Calculated properties

[r²SCAN+rVV10] CaUAs2 (R-3m): Vzz at the Ca nucleus = -0.56 ×10²¹ V/m², asymmetry parameter of the electric field gradient at Ca = 0.12, absolute value of eQV_zz/h at the calcium nucleus = 0.552 MHz, highest ν_NQR(Ca) = 0.118 MHz, Vzz at the As nucleus = -1.08 ×10²¹ V/m², asymmetry parameter of the electric field gradient at As = 0.98
[r²SCAN+rVV10] BaYAu2Sb2 (P-3m1, #164): Vzz at the Ba nucleus = -0.53 ×10²¹ V/m², asymmetry parameter of the electric field gradient at Ba = 0.00, absolute value of eQV_zz/h at the barium nucleus = 3.01 MHz, highest ν_NQR(Ba) = 1.50 MHz, Vzz at the Y nucleus = 1.92 ×10²¹ V/m², asymmetry parameter of the electric field gradient at Y = 0.00
[r²SCAN] Ca2Pd3Ge (R-3m, #166): Vzz at the Ca nucleus = 0.24 ×10²¹ V/m², asymmetry parameter of the electric field gradient at Ca = 0.00, absolute value of eQV_zz/h at the calcium nucleus = 0.238 MHz, highest ν_NQR(Ca) = 0.051 MHz, Vzz at the Ge nucleus = -0.05 ×10²¹ V/m², asymmetry parameter of the electric field gradient at Ge = 0.00
[r²SCAN] Li2PaWO6 (P-1, #2): Vzz at the Li nucleus = 0.17 ×10²¹ V/m², asymmetry parameter of the electric field gradient at Li = 0.19, absolute value of eQV_zz/h at the lithium nucleus = 0.161 MHz, highest ν_NQR(Li) = 0.081 MHz, Vzz at the W nucleus = 9.23 ×10²¹ V/m², asymmetry parameter of the electric field gradient at W = 0.68
[r²SCAN] Zr5MoZn4 (P4/mmm): Vzz at the Mo nucleus = 8.80 ×10²¹ V/m², asymmetry parameter of the electric field gradient at Mo = 0.00, absolute value of eQV_zz/h at the molybdenum nucleus = 4.68 MHz, highest ν_NQR(Mo) = 1.40 MHz
[r²SCAN] Ba2SrRuO6 (Fm-3m, #225): Vzz at the Ba nucleus = 0.00 ×10²¹ V/m², Vzz at the Sr nucleus = 0.00 ×10²¹ V/m², Vzz at the Ru nucleus = 0.00 ×10²¹ V/m², Vzz at the O nucleus = 2.96 ×10²¹ V/m², asymmetry parameter of the electric field gradient at O = 0.00, absolute value of eQV_zz/h at the oxygen nucleus = 1.83 MHz
[r²SCAN] SmPdP (P6_3/mmc, #194): Vzz at the P nucleus = -2.72 ×10²¹ V/m², asymmetry parameter of the electric field gradient at P = 0.00
[r²SCAN+rVV10] C12H18F12FeN6Sb2 (R-3, #148): Vzz at the N nucleus = -4.38 ×10²¹ V/m², asymmetry parameter of the electric field gradient at N = 0.01, absolute value of eQV_zz/h at the nitrogen nucleus = 2.17 MHz, highest ν_NQR(N) = 1.63 MHz